First-principles data

SevenNet-0 (machine-learned potential) gives orthorhombic Sc2In2AlN5 (space group Imm2) a cell volume of 232.4 Å³ and a number of formula units Z of 2.
DFT-r2SCAN gives monoclinic TaVSi2 (space group P2/m) a cell volume of 56.95 Å³ and a number of atoms in the cell of 4.
r2SCAN+D4 predicts that trigonal Li2ThN2 (space group P-3m1) has a cell volume of 64.45 Å³, a number of atoms in the cell of 5 and a volume per atom of 12.89 Å³.
BEEF-vdW predicts that BaLa2In2Se7 (space group Pbam) has a cell volume (Z = 2) of 694.6 Å³ and a volume per atom of 28.94 Å³.